Simulation summary

Ag6InSn (space group Pmm2) was studied in PBE, where its cell volume (8 atoms) equals 158.6 Å³ and its volume per atom equals 19.82 Å³. Within r2SCAN+U, LiNiCoO₄ (space group Imma) is found to have a cell volume of 251.2 Å³ and a number of atoms in the cell of 28. Within SCAN, Mg₂PdH₄ (space group I4/mmm) is found to have a cell volume (14 atoms) of 124.8 Å³ and a volume per atom of 8.917 Å³. Within PBE, L12 TiZn₃ (space group Pm3̄m) is found to have a cell volume (Z = 1) of 60.31 Å³. Within r2SCAN+rVV10, NbSBr (space group P2₁/m) is found to have a cell volume (Z = 2) of 132.3 Å³ and a volume per atom of 22.05 Å³. Within r²SCAN, YCo2B2C (space group I4/mmm) is found to have a cell volume (Z = 2) of 127.1 Å³. Mg₅ZnS₄Te₂ (space group P3m1) was studied in MACE-MPA-0+D3(BJ) (machine-learned potential), where its cell volume equals 301.9 Å³ and its number of formula units Z equals 1. Within MACE-MPA-0 (machine-learned potential), Cu₃Sn (space group P6₃/mmc) is found to have a cell volume (8 atoms) of 116.0 Å³. TaMo2N (space group Cmmm) was studied in PBEsol, where its cell volume (8 atoms) equals 108.9 Å³. Within PET-OMat-S (machine-learned potential), Sr3Co2O6 (space group I4/mmm) is found to have a cell volume of 304.5 Å³ and a number of formula units Z of 2. Rb₃CaHg₂F₉ (space group P3̄m1) was studied in r²SCAN, where its cell volume equals 275.1 Å³, its number of formula units Z equals 1 and its volume per atom equals 18.34 Å³. NiMnSc₂O₆ (space group R3) was studied in r2SCAN+U, where its cell volume (hexagonal axes) equals 314.7 Å³ and its number of atoms in the cell equals 30. cubic Ti₃Sb was studied in PBEsol, where its cell volume equals 136.7 Å³ and its number of formula units Z equals 2. IrCuSi2 (space group P21) was studied in r²SCAN, where its cell volume (8 atoms) equals 106.3 Å³. MgSnPAs (space group Cc) was studied in PET-OMat-S (machine-learned potential), where its cell volume equals 432.3 Å³ and its number of atoms in the cell equals 16. K3SbTe4 (space group I-43m) was studied in SCAN, where its cell volume equals 618.5 Å³ and its number of atoms in the cell equals 16. Within r²SCAN, Cs₄ZnHgCl₈ (space group Pm) is found to have a cell volume of 492.2 Å³ and a number of formula units Z of 1. SrZnF4 (space group I41/a) was studied in r²SCAN, where its cell volume (24 atoms) equals 344.9 Å³. CoPd5Si3 (space group I-4m2) was studied in r2SCAN+rVV10, where its cell volume equals 261.7 Å³, its number of atoms in the cell equals 18 and its volume per atom equals 14.54 Å³. Ni₃CoTe₈ (space group P3̄m1) was studied in r²SCAN, where its cell volume equals 283.1 Å³, its number of formula units Z equals 1 and its volume per atom equals 23.59 Å³. Li₂MnF₄ (space group R3m) was studied in PBE, where its cell volume (hexagonal axes, Z = 6) equals 476.3 Å³. Within PBE, orthorhombic MnFeP is found to have a cell volume of 134.9 Å³, a number of atoms in the cell of 12 and a volume per atom of 11.24 Å³. In₆PAs₅ (space group P3m1) was studied in GFN1-xTB (tight binding), where its cell volume equals 334.1 Å³ and its number of formula units Z equals 1. Sb2Te3 (space group R-3m) was studied in LDA, where its cell volume (hexagonal axes) equals 463.6 Å³ and its number of formula units Z equals 3.